Computed values

MnIn(BO3)2 (space group P-1) was studied in r2SCAN+U, where its incompressibility equals 166 GPa.

Within r2SCAN, BaLaGaO4 (space group P212121) is found to have an incompressibility of 107 GPa.

Sr2Ir4CuSb3 (space group P-4m2) was studied in SevenNet-l3i5 (machine-learned potential), where its incompressibility equals 113 GPa.

Zr3Ni8Al (space group R3m) was studied in r2SCAN, where its incompressibility equals 181 GPa.